crystal; functional; remark; result
a-Ge0.78Pb0.22O1.78; r²SCAN+rVV10; a learned potential made the glass; "harmonic specific heat at 500 K 0.461 J g⁻¹ K⁻¹; harmonic specific heat at 600 K 0.479 J g⁻¹ K⁻¹"
a-C-B-Si (42 at.% B and 10 at.% Si, balance C, 2.847 g/cm3); r²SCAN+rVV10; "a learned potential made the glass; the glass is under strong stress"; "harmonic specific heat at 500 K 1.33 J g⁻¹ K⁻¹; harmonic specific heat at 600 K 1.46 J g⁻¹ K⁻¹"
a-Ta0.71Ge0.05Te0.24O2.35; r²SCAN+rVV10; a learned potential made the glass; "harmonic specific heat at 500 K 0.369 J g⁻¹ K⁻¹; harmonic specific heat at 600 K 0.382 J g⁻¹ K⁻¹"
a-Sb0.42Se0.35Te0.23; r²SCAN+rVV10; a learned potential made the glass; "harmonic specific heat at 100 K 0.186 J g⁻¹ K⁻¹; harmonic specific heat at 150 K 0.208 J g⁻¹ K⁻¹; harmonic specific heat at 200 K 0.217 J g⁻¹ K⁻¹; harmonic specific heat at 250 K 0.222 J g⁻¹ K⁻¹; harmonic specific heat at room temperature 0.224 J g⁻¹ K⁻¹; harmonic specific heat at 400 K 0.227 J g⁻¹ K⁻¹"
a-Ge0.44Se0.35Te0.21; r²SCAN+rVV10; a learned potential made the glass; "harmonic specific heat at 100 K 0.212 J g⁻¹ K⁻¹; harmonic specific heat at 150 K 0.247 J g⁻¹ K⁻¹; harmonic specific heat at 200 K 0.263 J g⁻¹ K⁻¹; harmonic specific heat at 250 K 0.272 J g⁻¹ K⁻¹; harmonic specific heat at room temperature 0.277 J g⁻¹ K⁻¹; harmonic specific heat at 400 K 0.282 J g⁻¹ K⁻¹"
a-Te0.82Se0.1Sb0.08; r²SCAN+rVV10; a learned potential made the glass; "harmonic specific heat at 100 K 0.174 J g⁻¹ K⁻¹; harmonic specific heat at 150 K 0.189 J g⁻¹ K⁻¹; harmonic specific heat at 200 K 0.195 J g⁻¹ K⁻¹; harmonic specific heat at 250 K 0.198 J g⁻¹ K⁻¹; harmonic specific heat at room temperature 0.200 J g⁻¹ K⁻¹; harmonic specific heat at 400 K 0.202 J g⁻¹ K⁻¹"
amorphous As42Ge23Te35; r²SCAN+rVV10; a learned potential made the glass; "harmonic specific heat at 500 K 0.264 J g⁻¹ K⁻¹; harmonic specific heat at 600 K 0.266 J g⁻¹ K⁻¹"
amorphous C60H23Si9O8 at 2.259 g/cm³; r²SCAN+rVV10; a learned potential made the glass; "harmonic specific heat at 100 K 0.194 J g⁻¹ K⁻¹; harmonic specific heat at 150 K 0.354 J g⁻¹ K⁻¹; harmonic specific heat at 200 K 0.517 J g⁻¹ K⁻¹; harmonic specific heat at 250 K 0.677 J g⁻¹ K⁻¹; harmonic specific heat at room temperature 0.829 J g⁻¹ K⁻¹; harmonic specific heat at 400 K 1.10 J g⁻¹ K⁻¹"
a-Si0.76Zr0.15Al0.09O1.96; r²SCAN+rVV10; "a learned potential made the glass; the cells have voids"; "harmonic specific heat at 100 K 0.244 J g⁻¹ K⁻¹; harmonic specific heat at 150 K 0.379 J g⁻¹ K⁻¹; harmonic specific heat at 200 K 0.492 J g⁻¹ K⁻¹; harmonic specific heat at 250 K 0.586 J g⁻¹ K⁻¹; harmonic specific heat at room temperature 0.663 J g⁻¹ K⁻¹; harmonic specific heat at 400 K 0.780 J g⁻¹ K⁻¹"
a-Sb0.5Se0.24As0.17S0.09; r²SCAN+rVV10; a learned potential made the glass; "harmonic specific heat at 100 K 0.197 J g⁻¹ K⁻¹; harmonic specific heat at 150 K 0.227 J g⁻¹ K⁻¹; harmonic specific heat at 200 K 0.240 J g⁻¹ K⁻¹; harmonic specific heat at 250 K 0.247 J g⁻¹ K⁻¹; harmonic specific heat at room temperature 0.251 J g⁻¹ K⁻¹; harmonic specific heat at 400 K 0.256 J g⁻¹ K⁻¹"
amorphous silicon-nitrogen-hydrogen (72 at.% Si, 5 at.% N and 23 at.% H, 2.195 g/cm3); r²SCAN+rVV10; a learned potential made the glass; "harmonic specific heat at 500 K 0.967 J g⁻¹ K⁻¹; harmonic specific heat at 600 K 1.01 J g⁻¹ K⁻¹"
Mo0.72Ti0.16Y0.12 metallic glass; DFT-r2SCAN; "a learned potential made the glass; some cells are partly ordered"; "harmonic specific heat at 500 K 0.280 J g⁻¹ K⁻¹; harmonic specific heat at 600 K 0.281 J g⁻¹ K⁻¹"